r2SCAN gives PtSn4-type Sn<sub>4</sub>Ir a bulk modulus B of 83 GPa. MACE-MPA-0 (machine-learned potential) predicts that Al<sub>2</sub>Zn<sub>2</sub>MgSr in P-3m1, No. 164 has a bulk modulus B of 49 GPa. r2SCAN+U predicts that Pt<sub>3</sub>CoO<sub>6</sub> in Cmmm, No. 65 has a bulk modulus B of 221 GPa. r2SCAN gives La6InSn2 in P-62m a bulk modulus B of 44 GPa. r2SCAN predicts that ScZrFeGe2 in C2/m has a bulk modulus B of 120 GPa. r2SCAN predicts that AlRuY in Pnma, No. 62 has a bulk modulus B of 116 GPa. PBEsol predicts that Y2Ag2TeSe3 in Cm has a bulk modulus B of 55 GPa. r2SCAN gives SrI4 in P-1 a bulk modulus B of 11 GPa. r2SCAN predicts that ZrMnSrN<sub>3</sub> in P2<sub>1</sub>/m, No. 11 has a bulk modulus B of 77 GPa. PET-OMat-S (machine-learned potential) gives Bi<sub>2</sub>Hf<sub>2</sub>CdMg in Cmcm, No. 63 a bulk modulus B of 62 GPa. r2SCAN predicts that Au<sub>12</sub>CrMg<sub>3</sub> in P4/mmm, No. 123 has a bulk modulus B of 129 GPa. r2SCAN+rVV10 gives Bi<sub>3</sub>Y<sub>6</sub>TeSe<sub>2</sub> in C2/m, No. 12 a bulk modulus B of 68 GPa.